Q: What does r2SCAN meta-GGA give for BiZrTi in P4/nmm?
A: The volume of the unit cell is 135.5 Å³ and the number of formula units Z is 2.

Task: estimate the HSE12 result for Pt6MnIn5 in Immm.
Answer: volume of the unit cell (24 atoms) 414.7 Å³

Q: What does r²SCAN+U give for Bi2Ba2O5 in Pbam?
A: The volume of the unit cell (18 atoms) is 326.3 Å³.

Q: What does HSE06 hybrid DFT give for PtMo5 in Cmmm?
A: The volume of the unit cell is 184.4 Å³ and the number of formula units Z is 2.

Q: What does PET-MAD-S 1.6 (machine-learned potential) give for RuGe in Pnma?
A: The volume of the unit cell is 118.0 Å³ and the number of formula units Z is 4.

Q: What does DFT-LDA give for α-beryllium sulfate?
A: The volume of the unit cell (Z = 2) is 135.5 Å³ and the volume per atom is 11.29 Å³.

Task: estimate the r2SCAN meta-GGA result for Au2K6IBr3 in C2.
Answer: volume of the unit cell 909.7 Å³, number of formula units Z 2 and volume per atom 37.90 Å³

Task: estimate the DFT (PBE) result for AlGaO3 in R3c.
Answer: volume of the unit cell (hexagonal axes, Z = 6) 281.6 Å³ and volume per atom 9.386 Å³

Task: estimate the r²SCAN+rVV10 result for CsBrF2 in I4/mcm.
Answer: volume of the unit cell (Z = 4) 381.0 Å³

Q: What does SevenNet-l3i5 (machine-learned potential) give for calcite-type GaBO3 in R-3c?
A: The volume of the unit cell (hexagonal axes) is 267.2 Å³, the number of atoms in the cell is 30 and the volume per atom is 8.908 Å³.

Task: estimate the r2SCAN meta-GGA result for BiPd6Mn in P4/mmm.
Answer: volume of the unit cell (Z = 1) 128.3 Å³

Q: What does r2SCAN meta-GGA give for NaRuO5S in C2/c?
A: The volume of the unit cell is 371.8 Å³ and the number of atoms in the cell is 32.

Q: What does Stillinger-Weber (force field) give for Hg7SeSTe5 in Cm?
A: The volume of the unit cell (Z = 2) is 881.5 Å³.

Q: What does r2SCAN meta-GGA give for Am2O2Br in C2/m?
A: The volume of the unit cell is 420.0 Å³ and the number of atoms in the cell is 20.

Task: estimate the MACE-MPA-0 (machine-learned potential) result for ZrHf3C3O in Pmmm.
Answer: volume of the unit cell 99.70 Å³, number of atoms in the cell 8 and volume per atom 12.46 Å³

Q: What does r2SCAN meta-GGA give for Sn2YO3Cl in P4/nmm?
A: The volume of the unit cell (14 atoms) is 245.3 Å³ and the volume per atom is 17.52 Å³.

Q: What does optB88-vdW give for cubic perovskite lead titanate?
A: The volume of the unit cell (Z = 1) is 63.07 Å³.

Task: estimate the TPSS result for Al3NiRhIrZr3 in P-6.
Answer: volume of the unit cell 150.5 Å³ and number of atoms in the cell 9

Q: What does r2SCAN meta-GGA give for W3V in Pm-3n?
A: The volume of the unit cell (Z = 2) is 123.5 Å³.

Q: What does DFT (PBE) give for WZ aluminum arsenide?
A: The volume of the unit cell is 94.16 Å³ and the number of atoms in the cell is 4.

Q: What does r²SCAN+U+rVV10 give for CsCu5O3 in P-3m1?
A: The volume of the unit cell (Z = 2) is 297.4 Å³.

Q: What does r²SCAN+U give for VCa2O3 in Immm?
A: The volume of the unit cell is 148.2 Å³ and the number of formula units Z is 2.

Q: What does r2SCAN meta-GGA give for MnNb5 in Cmmm?
A: The volume of the unit cell (Z = 2) is 200.8 Å³ and the volume per atom is 16.73 Å³.

Task: estimate the DFT (PBE) result for Hf3TiO8 in C222.
Answer: volume of the unit cell 324.9 Å³ and number of atoms in the cell 24

Task: estimate the SG4 result for GaBaGeF in P4/nmm.
Answer: volume of the unit cell 170.8 Å³ and number of formula units Z 2

Task: estimate the r²SCAN+U result for columbite-type nickel niobate.
Answer: volume of the unit cell 401.8 Å³, number of atoms in the cell 36 and volume per atom 11.16 Å³

Task: estimate the PET-OMat-S (machine-learned potential) result for α-quartz silica.
Answer: volume of the unit cell (9 atoms) 119.7 Å³

Q: What does r2SCAN meta-GGA give for LaSnO in Cmcm?
A: The volume of the unit cell is 289.0 Å³, the number of atoms in the cell is 12 and the volume per atom is 24.08 Å³.

Q: What does rev-vdW-DF2 give for Al4CuRu in P4/mcc?
A: The volume of the unit cell (Z = 2) is 188.2 Å³.

Task: estimate the DFT-LDA result for SrMgAg5 in I-4m2.
Answer: volume of the unit cell (14 atoms) 271.1 Å³

Q: What does r2SCAN meta-GGA give for strontium carbonate (SrCO3) in P21/m?
A: The volume of the unit cell (10 atoms) is 133.1 Å³.

Task: estimate the DFT (PBEsol) result for GaAlCu2S4 in I-4.
Answer: volume of the unit cell 290.9 Å³ and number of formula units Z 2